Q: What does r2SCAN give for ZnBa4 (I4/mmm)?
A: The lowest ω_opt(Γ) (< 0 if imaginary) is 22.75 cm^-1.

Q: What does r2SCAN give for GaK2O2F (P-3m1)?
A: The lowest ω_opt(Γ) (< 0 if imaginary) is 93.39 cm^-1.

Q: What does HSE06 give for Zn6SeSTe4 (I222) (-0.8% biaxial strain in the (010) plane)?
A: The lowest ω_opt(Γ) (< 0 if imaginary) is 50.22 cm^-1.

Task: estimate the MACE-MPA-0 (machine-learned potential) result for GeO2 (I4_1/amd).
Answer: lowest ω_opt(Γ) (< 0 if imaginary) 185.6 cm^-1

Task: estimate the PBEsol result for ordered Hf1.5Zr0.5MoN3 (P-6m2).
Answer: lowest ω_opt(Γ) (< 0 if imaginary) 40.93 cm^-1

Q: What does r2SCAN give for Mo3Ta (Immm)?
A: The lowest ω_opt(Γ) (< 0 if imaginary) is 164.6 cm^-1.

Q: What does HSE06 give for AgCuAu2Sc2 (I4/mmm)?
A: The lowest ω_opt(Γ) (< 0 if imaginary) is 45.97 cm^-1.

Q: What does PET-OMat-S (machine-learned potential) give for ZnCoMn2 (P4mm) (external pressure of 5 GPa)?
A: The lowest ω_opt(Γ) (< 0 if imaginary) is 188.3 cm^-1.

Task: estimate the PBEsol result for CrB-type NiB (+4.5% shear, axes [010] and [100]).
Answer: lowest ω_opt(Γ) (< 0 if imaginary) 208.7 cm^-1

Task: estimate the r2SCAN result for ScBiS3 (R3c) (+1.6% uniaxial strain along [1-100]).
Answer: lowest ω_opt(Γ) (< 0 if imaginary) 46.72 cm^-1

Task: estimate the HSE06 result for SnRuBa2O6 (P4/mmm) (remark: doubtful).
Answer: lowest ω_opt(Γ) (< 0 if imaginary) 95.03 cm^-1

Q: What does GFN1-xTB (tight binding) give for SnGe6Si (P3m1) (at 0.5 GPa)?
A: The lowest ω_opt(Γ) (< 0 if imaginary) is 30.80 cm^-1.

Task: estimate the LDA result for chalcopyrite ZnGeAs2.
Answer: lowest ω_opt(Γ) (< 0 if imaginary) 67.21 cm^-1

Q: What does PET-OMat-S (machine-learned potential) give for LiSrP (R-3m)?
A: The lowest ω_opt(Γ) (< 0 if imaginary) is 52.69 cm^-1, the average lattice thermal conductivity at room temperature is 4.734 W/m·K, the lattice thermal conductivity κ⊥ (normal to c) at room temperature is 5.681 W/m·K, the c-axis κ_lat at room temperature is 2.840 W/m·K and the mean phonon thermal conductivity κph at room temperature, excluding phonon-isotope scattering is 4.762 W/m·K.

Task: estimate the HSE06 result for Hf4C2SbP (P-6m2).
Answer: lowest ω_opt(Γ) (< 0 if imaginary) 71.80 cm^-1

Q: What does HSE06 give for CuPt2Ti (I4/mmm)?
A: The lowest ω_opt(Γ) (< 0 if imaginary) is 114.5 cm^-1.